First-principles data

Q: What does DFT-r2SCAN give for Ti5Ru4Zn in P4/mmm?
A: The elastic tensor component C11 is 392 GPa, the elastic tensor component C12 is 109 GPa, the elastic tensor component C13 is 126 GPa, the elastic tensor component C33 is 309 GPa, the elastic tensor component C44 is 96.0 GPa and the elastic tensor component C66 is 97.4 GPa.